| Crystal | Symmetry | Functional | Average hole effective mass [m0] |
|---|---|---|---|
| Li2HgSnSe4 | I-42m, #121 | r2SCAN+rVV10, averaged at 300 K | 0.84 |
| LiAlSe2 | Pna21 | r2SCAN+rVV10, averaged at 300 K | 1.27 |